DFT results

compound  symmetry  functional  result
Pb2NaSbS4  Fmm2  DFT-r2SCAN  unit cell volume (Z = 4) 825.6 Å³
Hf4TeSe7  P3m1  r2SCAN+rVV10  volume of the unit cell 313.4 Å³; number of formula units Z 1
Ni2CrZn5O8  P4/mmm  SevenNet-0 (machine-learned potential)  volume of the unit cell (Z = 1) 161.3 Å³
Au12As  R-3  DFT-r2SCAN  volume of the conventional unit cell (hexagonal axes, Z = 3) 689.1 Å³; volume per atom 17.67 Å³
Ca2VO4  P42/ncm  DFT-HSE06  cell volume V 337.4 Å³; number of atoms in the cell 28
AlGa2InSb4  R3m  DFT-PBEsol  cell volume V (hexagonal axes) 726.3 Å³; number of formula units Z 3
HfNbC2  P4/mmm  DFT-PBE  unit-cell volume (4 atoms) 47.39 Å³
Ni5CrC2N2  Cm  DFT-r2SCAN  unit-cell volume (20 atoms) 174.1 Å³; volume per atom 8.703 Å³
PdGeSe4  P2/m  r2SCAN+rVV10  unit cell volume (6 atoms) 135.2 Å³
Eu2As2O7  P1  DFT-r2SCAN  unit cell volume (22 atoms) 309.1 Å³; volume per atom 14.05 Å³
Ga4Sb3Bi  P-43m  PET-OMAD-S (machine-learned potential)  unit cell volume 234.0 Å³; number of formula units Z 1
demicheleite-(Cl) (BiSCl)  Pnma  HSEsol  unit cell volume (Z = 4) 310.1 Å³